Simulation summary

r2SCAN meta-GGA gives Rb₂CaH₄ (I4/mmm) a rubidium phonon band centre of 66 cm-1, a calcium phonon band centre of 174 cm-1 and a hydrogen phonon band centre of 680 cm-1. r2SCAN+rVV10 gives LiGaBr₃ (P2₁/m) a lithium phonon band centre of 197 cm-1, a gallium phonon band centre of 179 cm-1 and a bromine phonon band centre of 102 cm-1. r2SCAN+rVV10 gives BaCaAgBi (F-43m) a barium phonon band centre of 85 cm-1, a calcium phonon band centre of 120 cm-1, a silver phonon band centre of 49 cm-1 and a bismuth phonon band centre of 66 cm-1. r2SCAN meta-GGA predicts that Ag₂CdO₄ (I4₁/a) has a silver phonon band centre of 206 cm-1, a cadmium phonon band centre of 111 cm-1 and an oxygen phonon band centre of 426 cm-1. r2SCAN meta-GGA gives ordered Mg₀.₇₅Zn₀.₂₅S (P4̄3m) a magnesium phonon band centre of 264 cm-1, a zinc phonon band centre of 141 cm-1 and a sulfur phonon band centre of 247 cm-1. r2SCAN meta-GGA predicts that SrZr₄N₆ (Cmcm) has a strontium phonon band centre of 155 cm-1, a zirconium phonon band centre of 208 cm-1 and a nitrogen phonon band centre of 475 cm-1. r2SCAN+rVV10 predicts that Ba₃YInS₆ (R3̄c) has a barium phonon band centre of 88 cm-1, an yttrium phonon band centre of 147 cm-1, an indium phonon band centre of 126 cm-1 and a sulfur phonon band centre of 209 cm-1. r2SCAN+rVV10 predicts that MnGeS₃ (P2₁/c) has a manganese phonon band centre of 147 cm-1, a germanium phonon band centre of 210 cm-1 and a sulfur phonon band centre of 246 cm-1.